First-principles data

When melt-quenched amorphous zirconium scandium tantalum magnesium oxide (Sc/(Zr+Sc+Ta+Mg) = 0.29, Ta/(Zr+Sc+Ta+Mg) = 0.19, Mg/(Zr+Sc+Ta+Mg) = 0.07) is calculated with r²SCAN+rVV10 (remark: a learned potential made the glass), the electronic dielectric constant is 4.52 and the static dielectric constant is 21.5. We ran r²SCAN+rVV10 on melt-quenched amorphous Si21.3O54.7Li24 (remark: a learned potential made the glass) and found that its electronic dielectric constant is 2.39 and its static dielectric constant is 6.38. When melt-quenched amorphous silicon aluminum magnesium oxide (Al/(Si+Al+Mg) = 0.36, Mg/(Si+Al+Mg) = 0.08) is calculated with r²SCAN+rVV10 (remark: a learned potential made the glass), the electronic dielectric constant is 2.42 and the static dielectric constant is 5.89. When melt-quenched amorphous tantalum barium titanium tungsten oxide (Ba/(Ta+Ba+Ti+W) = 0.19, Ti/(Ta+Ba+Ti+W) = 0.17, W/(Ta+Ba+Ti+W) = 0.12) is calculated with r²SCAN+rVV10 (remark: a learned potential made the glass), the electronic dielectric constant is 3.98 and the static dielectric constant is 17.7.